Q: What does GGA-PBEsol give for La12Ga3Al in P4/mmm?
A: The volume of the conventional unit cell is 455.5 Å³, the number of atoms in the cell is 16 and the volume per atom is 28.47 Å³.

Task: estimate the LAK result for the tin germanide SnGe in No. 119.
Answer: volume of the conventional unit cell 370.2 Å³ and number of formula units Z 6

Q: What does optB88-vdW give for ordered PbSe0.75S0.25 in No. 221?
A: The volume of the conventional unit cell (8 atoms) is 238.5 Å³.

Task: estimate the GGA-PBEsol result for AlBNP in No. 156.
Answer: volume of the conventional unit cell 45.73 Å³, number of atoms in the cell 4 and volume per atom 11.43 Å³

Task: estimate the MACE-MPA-0+D3(BJ) (machine-learned potential) result for ordered HgSn0.5Ge0.5As1.5P0.5 in No. 1.
Answer: volume of the conventional unit cell 205.6 Å³ and number of atoms in the cell 8

Task: estimate the r2SCAN+rVV10 result for PdKIO6 in No. 149.
Answer: volume of the conventional unit cell 135.5 Å³ and number of atoms in the cell 9

Q: What does revPBE+D3 give for O'3-NiNaO2?
A: The volume of the conventional unit cell (8 atoms) is 79.20 Å³.

Task: estimate the PET-OMat-S (machine-learned potential) result for LaTa2Fe3 in P4/mmm.
Answer: volume of the conventional unit cell (6 atoms) 97.41 Å³